Simulation summary

hexagonal lanthana
functional: PBE0@PBE
calculated smallest direct gap: 6.574 eV
experiment: La2O3 (C-form, Ia-3): optical gap = 5.6 eV (film, onset of strong absorption, UV absorption edge)

tetragonal MoWAl6 (P4/mmm)
functional: EAM (force field)
remark: doubtful: it relaxed to a cell whose proportions differ from the given one's by over 8%
lowest optical phonon at the zone centre (negative if imaginary): 74.07 cm⁻¹

rhombohedral CsMnCl4 (R-3)
functional: r2SCAN
magnetic moment: 0.67 μB/atom

Na2Pd3Ge5 (Ibam)
functional: r2SCAN
magnetic moment: 0.00 μB/atom

tetragonal TaNbAg2 (P4/mmm)
functional: r2SCAN
mean Fermi velocity: 5.015 10⁵ m/s
Drude plasma energy (mean over directions): 6.920 eV
Drude plasma energy (in the basal plane): 7.647 eV
Drude plasma energy (along c): 5.167 eV
resistivity times mean free path, ρλ (mean over directions): 6.903 10⁻¹⁶ Ω m²
resistivity times mean free path, ρλ (in the basal plane): 5.588 10⁻¹⁶ Ω m²

w-boron nitride (P63mc), [1-100], [0001] shear strain component = +3%
functional: PBE
calculated band gap: 5.13 eV
experiment: unstrained BN (phase not stated): band gap = 5.9 eV (298 K)

tetragonal SrPdN (P42/mmc)
functional: r2SCAN+rVV10
formation energy: -0.62 eV/atom

trigonal ScGaN2 (P3m1), under biaxial strain of -2% in the (0001) plane
functional: PBEsol
electron effective mass: 0.23 m_e